Rb2Pd3S4 (space group Fmmm); r²SCAN shifted to the HSE06 gap; RI (long-wavelength limit) 2.49; ε_∞ 6.21; n at 589 nm 2.83; optical anisotropy Δn in the long-wavelength limit 0.013; refractive-index anisotropy at 589 nm 0.183; direct optical absorption onset E_onset at 1 μm⁻¹ 2.34 eV
MgIrZn2 (space group I4/mmm); r²SCAN; bulk modulus K 137 GPa
Mg7Sn2Bi2 (space group Cmmm); r²SCAN; bulk modulus K 35 GPa
amorphous Ge21Se79; r²SCAN+D3 (remark: a learned potential made the glass); formation energy E_f -0.098 eV per atom
Ni8PdS8 (space group Fm-3m); r²SCAN; enthalpy of formation -0.4 eV per atom
Ca2Cu3Ga2 (space group C2/m); r²SCAN; Ca 3d projected DOS at the Fermi level (states/eV per Ca atom) 0.41; Cu 3d projected DOS at the Fermi level (states/eV per Cu atom) 0.098; Ga 4s projected DOS at the Fermi level (states/eV per Ga atom) 0.024; Ga 4p projected DOS at the Fermi level (states/eV per Ga atom) 0.56
melt-quenched amorphous In0.62Al0.38O1.5; r²SCAN (remark: a learned potential made the glass); DC dielectric constant 13.693
zinc-blende CdSe (space group F-43m), (110) slab; r²SCAN+rVV10; E_surf 0.5 J m-2
Ca3Ga2Sb4 (space group Pnnm); r²SCAN+rVV10; Ga-site V_zz -2.13 ×10²¹ V/m²; EFG asymmetry parameter η at the Ga site 0.88; modulus of the gallium nuclear quadrupole coupling e²Qq/h 8.79 MHz; highest Ga NQR frequency 4.93 MHz
KIBr4 (space group I4/mcm); r²SCAN+rVV10; K-site V_zz 0.59 ×10²¹ V/m²; EFG asymmetry parameter η at the K site 0.00; modulus of the potassium nuclear quadrupole coupling e²Qq/h 0.861 MHz; highest K NQR frequency 0.430 MHz; I-site V_zz -163 ×10²¹ V/m²; EFG asymmetry parameter η at the I site 0.01
CmPN2 (space group C2/c); r²SCAN; E_hull 41 meV/atom; atomisation energy per atom 5.24 eV per atom; mass density 7.98 g/cm3; M_tot 0.00 μB per formula unit; formation enthalpy with spin-orbit coupling -1.043 eV per atom
Ta5W2 (space group C2/m), -1% biaxial strain in the (001) plane; SG4; near-Fermi-level density of states (DOS, window half-width ≈ 0.2 eV) 0.911 states/eV per atom